Computed values

## Ba2Cl3F (space group Pn-3m)
PBEsol results
remark: doubtful: the cell and its end members may not have kept one structure
ΔH_mix relative to BaF2 (Fm-3m) and BaCl2 (Fm-3m): 121.4 meV per atom